{"compound": "Mg2Sn2Sr", "space_group": "#139", "system": "+2.4% uniaxial strain along [110], other dimensions held", "method": "r2SCAN-L", "calculated band gap [eV]": 0.00}
{"compound": "Li2GaBO4", "space_group": "I-4", "method": "MACE-MPA-0 (machine-learned potential)", "energy of formation [eV per atom]": -2.31}
{"compound": "IrP2", "space_group": "P21/c", "system": "(010) surface, ending in P over Ir, from the bulk band edges", "method": "DFT-r2SCAN", "surface electron affinity [eV]": 5.14}
{"compound": "HfIn3Se8Y3", "space_group": "#166", "system": "at 300 K", "method": "r2SCAN+rVV10", "cubic forces at classical thermal displacements percent of harmonic": 20, "four phonon percent of heat carrying phonons scattering": 24, "tunnelling percent of conductivity": 24}
{"compound": "HfZrO4", "space_group": "Pc", "system": "La on Zr's site next to W on Hf's site, an ordered alloy", "method": "DFT-r2SCAN", "remark": "some electrons of La_Zr–W_Hf(-4) may be the host's own; some electrons of La_Zr–W_Hf(-5) may be the host's own; La_Zr–W_Hf(-5) may not be converged", "transition level above valence band (-4/-5) [eV]": 4.64}
{"compound": "4H-CSi", "space_group": "#186", "system": "substitutional boron impurity at the carbon site complexed with a vacancy on the silicon sublattice", "method": "DFT-r2SCAN", "remark": "B_C–v_Si(-1) can rearrange into a lower defect; B_C–v_Si can rearrange into a lower defect; v_Si can rearrange into a lower defect", "binding energy (positive if they attract) (B_C(-1) + v_Si(0) → B_C–v_Si(-1)) [eV]": 1.33}
{"compound": "Nb3WZr2", "space_group": "#166", "method": "DFT-r2SCAN", "bulk modulus [GPa]": 160}
{"compound": "CrMg6O8V", "space_group": "#123", "system": "(101) surface plane, MgVO2-terminated, with Mg2O2 beneath", "method": "DFT-r2SCAN", "work function [eV]": 2.70}